{"formula": "monoclinic KAgZnCl4", "sg": "P21/m, no. 11", "xc": "r2SCAN+rVV10", "mean atoms-in-molecules (AIM) charge on K [e]": 0.87, "mean atoms-in-molecules (AIM) charge on Ag [e]": 0.62, "mean atoms-in-molecules (AIM) charge on Zn [e]": 1.16, "mean atoms-in-molecules (AIM) charge on Cl [e]": -0.66}